Calculated properties

| Crystal | Space group | System | Method | Result | experiment |
|---|---|---|---|---|---|
| theta-TaN | P-6m2 | - | PBE | crystallographic density D_x 14.82 g/cm3; energy relative to the most stable decomposition products -59 meV per atom; E_coh 7.84 eV per atom; electronic density of states at the Fermi level N(E_F) 0.03 per eV per atom | TaN (hexagonal): density 13.7 g/cm³ (298 K); TaN (hexagonal, P-62m): cohesive energy 7.8 eV per atom (atomization enthalpy at 298 K, thermochemical cycle) |
| Li2ThAs2 | P-3m1 | - | HSE06 | computed smallest direct gap 1.82 eV; crystallographic density D_x 5.93 g/cm3; energy relative to the most stable decomposition products -23 meV per atom | - |
| MnInCl3 | Pm-3m | - | r2SCAN+U | crystallographic density D_x 3.61 g/cm3; energy relative to the most stable decomposition products 26 meV per atom | - |
| rock-salt NaBr | Fm-3m | -0.5% biaxial strain in the (110) plane | SCAN | m_h* (harmonic average over directions) 1.030 m_0; strain-induced change in total energy 0.226 meV per atom; average of the two in-plane principal stresses (tension taken as positive) -0.230 GPa | - |
| CuMnCrO4 | P4122 | - | r2SCAN+U | E_form -1.81 eV per atom | - |
| Sr2InN | Cmcm | - | r2SCAN | E_form -0.65 eV per atom | - |
| KCaI3 | Pnma | - | r2SCAN+rVV10 | E_form -1.79 eV per atom | - |
| Co3Rh4Ga | Im-3m | - | r2SCAN | E_form -0.19 eV per atom | - |